Calculations on Ga2SSe (R3m) with DFT (r2SCAN) yield a volume of the conventional unit cell (hexagonal axes) of 289.0 Å³, a number of formula units Z of 3 and a volume per atom of 24.08 Å³.
Calculations on GdIrSi3 (I4mm) with DFT (r2SCAN) yield a unit-cell volume (10 atoms) of 172.0 Å³ and a volume per atom of 17.20 Å³.
Calculations on Y3Cu4Ge2Si2 (Immm) with DFT (r2SCAN) yield a unit-cell volume (22 atoms) of 375.3 Å³.
With optB88-vdW, we obtain for Bi2Se4Zn (R3m) a unit cell volume (hexagonal axes, Z = 3) of 644.0 Å³.
With r2SCAN+rVV10, we obtain for LaTe3Y2 (P-3m1) a unit-cell volume of 182.7 Å³ and a number of formula units Z of 1.
Calculations on HfMgNi4 (F-43m) with DFT (r2SCAN) yield a conventional cell volume of 311.2 Å³ and a number of atoms in the cell of 24.
Calculations on SrCu3Rh4O12 (Im-3) with DFT (r2SCAN) yield a cell volume of 408.0 Å³ and a number of atoms in the cell of 40.
Calculations on MoSe4V (P-6m2) with rev-vdW-DF2 yield a unit cell volume (6 atoms) of 121.6 Å³.